| compound | symmetry | system | functional | remark | average electron effective mass [m_e] |
|---|---|---|---|---|---|
| Y2Cl2I3Br | P1 | - | HLE16 | doubtful | 2.83 |
| AgIn3Te4 | P-4m2 | - | r2SCAN+rVV10 | - | 0.22 |
| CdGa4P4Se | R3m | - | DFT (r2SCAN) | - | 0.14 |
| K3MgV2F9 | P-3m1 | - | r2SCAN+U | - | 0.54 |
| BaPd2S4 | P21/m | (001) in-plane biaxial strain of -0.8% | DFT (PBEsol) | - | 0.98 |
| GaPO4 | P6222 | - | LAK | - | 0.49 |
| CaAcBiTe | R3m | - | r2SCAN+rVV10 | - | 0.30 |
| CaTiIrIn | F-43m | - | DFT (r2SCAN) | - | 1.21 |
| Ca3PbF8 | Pm-3m | - | DFT (PBEsol) | - | 1.08 |
| CsCdRuBr6 | C2 | - | r2SCAN+rVV10 | - | 16.00 |
| Ge5Si11 | P1 | - | DFT (r2SCAN) | - | 0.28 |
| Cs2PbNiBr6 | Fm-3m | - | r2SCAN+U+rVV10 | - | 2.10 |
| HgInN3O6 | R3 | - | DFT (PBEsol) | - | 0.43 |
| C8H12N2O3 | P21 | - | r2SCAN+rVV10 | - | 1.60 |
| GeAs2 | Pbam | - | rev-vdW-DF2 | - | 0.12 |
| Zn2SeTe | P3m1 | - | SG4 | - | 0.09 |